r2SCAN+U run on Li₂Ni₃GaO₈ [C2/m, monoclinic] finished: calculated smallest valence-to-conduction band separation at the same k-point = 0.99 eV
r²SCAN run on SrYSi₄N₇ [P6₃mc, hexagonal] (remark: has imaginary modes) finished: electronic dielectric constant = 4.71, index of refraction = 2.17, birefringence = 0.002, normal-incidence reflectivity from ε∞ = 0.136, αe = 20.3 Å³ per formula unit, highest polar LO phonon frequency = 1074 1/cm
r²SCAN run on Sc₃Ru₃AsP₂ [P-62m, hexagonal] finished: intensity reflection coefficient at 450 nm = 47 %, intensity reflection coefficient at 550 nm = 45 %, intensity reflection coefficient at 633 nm = 49 %, intensity reflection coefficient at 650 nm = 49 %
HSE06 run on Tl₂AgBr₂Cl₂ [Pmm2, orthorhombic] finished: calculated smallest valence-to-conduction band separation at the same k-point = 1.01 eV, calculated E_gap with SO coupling = 0.89 eV
r²SCAN run on Ru₆Ga₅Ge [Cmmm, orthorhombic] finished: ε2^inter(3 eV) = 12, ε2^inter(5 eV) = 5.8
perturbation theory (r2SCAN+U) run on K₂TiO₃ [Cmcm, orthorhombic] finished: ε∞ (AMSET input) = 3.1
r2SCAN+U run on Ag2MnF6 [P-3] finished: valence-band hole effective mass within the ab plane = 12 m₀, hole effective mass along [001] = 12 m₀
GGA-PBEsol run on Y2NiIn [P4/mmm] (remark: doubtful) finished: phonon-limited resistivity along the c axis at room temperature = 28.22 μΩ·cm
HSE06 run on Li3DyEr2S6 [C2/m] (remark: 4f levels left out) finished: calculated energy gap = 2.89 eV
r²SCAN run on HfZrO₄ [P-1, triclinic] finished: volume = 11.7 A^3/atom
r²SCAN run on LaAgSi₂ [P2₁/m, monoclinic] finished: absorptive part ε2 of the interband dielectric function averaged from 800 to 2500 nm = 28
r2SCAN+rVV10 run on Si₂₂.₈Mg₁₅.₈O₆₁.₄ glass (remark: a learned potential made the glass) finished: electronic dielectric constant εel = 2.48, zero-frequency dielectric constant = 6.54
r2SCAN+rVV10 run on In₂MnSnS₄ [I-42m, tetragonal] finished: E_f = -0.61 eV/atom
HSE06+SOC run on SrCa₅S₆ [C2/m, monoclinic], holes finished: Seebeck coefficient at room temperature and a carrier concentration of 1e+18 cm⁻³ = 519 uV/K, Seebeck coefficient at room temperature and a carrier concentration of 1e+19 cm⁻³ = 324 uV/K, Seebeck coefficient at room temperature and a carrier concentration of 1e+20 cm⁻³ = 151 uV/K, Seebeck coefficient at room temperature and a carrier concentration of 1e+21 cm⁻³ = 57 uV/K
r2SCAN+rVV10 with HSE06 band edges run on Cu₂CdSnTe₃S [Cm, monoclinic], nitrogen at the sulfur position finished: (0/1−) acceptor level above the valence band = 0.03 eV, (0/1−) acceptor level below the conduction band = 0.69 eV
r²SCAN run on CoAl₃ [P6₃/mmc, hexagonal] finished: magnetic moment = 0.00 μ_B/atom